compound & symmetry & system & theory & remark & highest optical phonon frequency at Γ [1/cm] \\
\hline
trigonal Hf$_{2}$N$_{2}$S & P$\bar{3}$m1, trigonal & at a pressure of 6 GPa & DFT (PBEsol) & without LO-TO splitting & 653 \\
orthorhombic RbBiTi$_{2}$O$_{6}$ & Amm2, orthorhombic & - & DFT (LDA) & without LO-TO splitting & 833 \\
fluorite-type SrCl2 & Fm-3m & - & DFT (PBEsol) & without LO-TO splitting & 180 \\
triclinic Hg$_{2}$SCN & P$\bar{1}$, triclinic & - & r²SCAN+D4 & without LO-TO splitting & 2124 \\
β-brass (CuZn) & Pm$\bar{3}$m, cubic & (111) biaxial strain, ε = -2% & MACE-MPA-0 (machine-learned potential) & without LO-TO splitting & 213 \\
cubic HfNi$_{2}$Ga & Fm$\bar{3}$m, cubic & - & DFT (PBEsol) & without LO-TO splitting & 197 \\
InSn & Cmme & at 1 GPa & rev-vdW-DF2 & without LO-TO splitting & 91 \\
hexagonal lanthanum monotelluride (LaTe) & P6$_{3}$/mmc, hexagonal & - & DFT (PBEsol) & without LO-TO splitting & 152 \\